NiLaO6Cl in P312, no. 149 / r2SCAN+rVV10 (remark: not the ground state) / cell volume: 106.0 Å³ / number of formula units Z: 1
ZnRu3Ge2 in P4/mmm, no. 123 / r²SCAN / unit cell volume: 81.12 Å³ / number of atoms in the cell: 6 / volume per atom: 13.52 Å³
WP (tungsten phosphide) in I41md, no. 109 / rev-vdW-DF2 / unit cell volume: 116.8 Å³ / number of formula units Z: 4 / volume per atom: 14.59 Å³
Sc3UCo6Ge2 in P3m1 / r²SCAN / unit cell volume (12 atoms): 167.2 Å³
zincblende zinc sulphide in F-43m, no. 216 / LDA / unit cell volume: 148.5 Å³ / number of atoms in the cell: 8
Na3ClF2 in P-3m1, no. 164 / r²SCAN / unit cell volume: 91.00 Å³ / number of atoms in the cell: 6 / volume per atom: 15.17 Å³
SnPbSeTe in P21/m, no. 11 / vdW-DF-cx / conventional cell volume (Z = 2): 239.8 Å³ / volume per atom: 29.97 Å³
Hf2ZnMgO6 in R3, no. 146 / SevenNet-l3i5 (machine-learned potential) / unit cell volume (hexagonal axes): 355.1 Å³ / number of formula units Z: 3 / volume per atom: 11.84 Å³
GaAlN2 in Pmmn / MACE-MPA-0 (machine-learned potential) / unit cell volume: 72.55 Å³ / number of formula units Z: 2 / volume per atom: 9.068 Å³
K2MgO4 in I-42d, no. 122 / r²SCAN / conventional cell volume (28 atoms): 409.4 Å³ / volume per atom: 14.62 Å³
rocksalt uranium arsenide / GGA-PBEsol / conventional cell volume (Z = 4): 183.7 Å³
ZrMoN2 in P-6m2 / r2SCAN+D3(BJ)+SOC / volume of the unit cell: 43.33 Å³ / number of formula units Z: 1